formula	space group	case	functional	largest local magnetic moment (spin contribution) [μB]	avg. in-plane stress (+ = tension) [GPa]
FeNiP (iron nickel phosphide)	Pm, no. 6	+2% biaxial strain in the (010) plane, other dimensions held	PBE	2.102	8.723